Computed values

orthorhombic Tb2Ni2In (Cmmm, #65) / r²SCAN / cell volume: 203.1 Å³ / number of formula units Z: 2 / volume per atom: 20.31 Å³
tetragonal Nb2MnFeIr2Al2 (P-4m2, #115) / r²SCAN / conventional cell volume (Z = 1): 118.3 Å³
CuAuAl2Te4 (I-42m) / r²SCAN / unit cell volume (Z = 2): 457.6 Å³
orthorhombic PbCd3SeTe3 (Pmm2, #25) / GGA-PBEsol / cell volume: 283.1 Å³ / number of atoms in the cell: 8
orthorhombic Mg2ZnO3 (Immm, #71) / vdW-DF-cx / volume of the unit cell (12 atoms): 127.0 Å³
rhombohedral Mg5S4Se (R3m, #160) / GGA-PBEsol / volume of the unit cell (hexagonal axes): 697.4 Å³ / number of formula units Z: 3
trigonal Mg2CdO3 (P-3m1, #164) / r²SCAN / conventional cell volume: 63.00 Å³ / number of atoms in the cell: 6 / volume per atom: 10.50 Å³
NbBi (P4/nmm) / GGA-PBE / volume of the conventional unit cell: 101.1 Å³ / number of formula units Z: 2
orthorhombic Cu2PdO4 (Imma, #74) / r2SCAN+U / volume of the unit cell (Z = 4): 299.9 Å³
trigonal Ca2H3Cl (P-3m1, #164) / SevenNet-0 (machine-learned potential) / volume of the conventional unit cell (6 atoms): 85.15 Å³ / volume per atom: 14.19 Å³
tetragonal Cs2AuSn (P-4m2, #115) / r²SCAN / cell volume V (Z = 4): 722.6 Å³
hexagonal Hf2TiB6 (P6_3/mmc, #194) / r²SCAN / unit cell volume (18 atoms): 170.5 Å³
monoclinic GaAlSb2 (Cm, #8) / PET-MAD-S 1.6 (machine-learned potential) / unit cell volume: 192.8 Å³ / number of atoms in the cell: 8
BTe (R3m) / DFT-LDA / unit cell volume (hexagonal axes, Z = 6): 240.1 Å³
cubic NiPdAl2 (Fm-3m, #225) / r²SCAN / unit cell volume: 208.8 Å³ / number of formula units Z: 4 / volume per atom: 13.05 Å³
NaTlIn2Cl4 (P2/m) / GGA-PBEsol / conventional cell volume: 232.7 Å³ / number of atoms in the cell: 8 / volume per atom: 29.09 Å³
In3GaSb3As (Amm2) / GGA-PBE / unit cell volume: 537.7 Å³ / number of formula units Z: 2
monoclinic InSb2S4Cl (C2/m, #12) / HSE / unit cell volume (Z = 4): 813.4 Å³
Cs2Cd2Cl3I3 (P-4m2) / PET-OMat-S (machine-learned potential) / unit cell volume: 374.9 Å³ / number of atoms in the cell: 10
tetragonal NiO2 (I4_1/amd, #141) / rVV10 / volume of the conventional unit cell: 125.0 Å³ / number of formula units Z: 4
hexagonal InGa3N4 (P-6m2, #187) / GGA-PBE / conventional cell volume (8 atoms): 101.2 Å³
ZnSe / DFT-LDA / conventional cell volume: 171.5 Å³ / number of atoms in the cell: 8 / volume per atom: 21.44 Å³
orthorhombic PtCu (Pmmn, #59) / GGA-PBEsol / unit cell volume (4 atoms): 53.49 Å³ / volume per atom: 13.37 Å³
cubic Fe2TiGa (Fm-3m, #225) / r2SCAN+rVV10 / volume of the unit cell: 209.1 Å³ / number of atoms in the cell: 16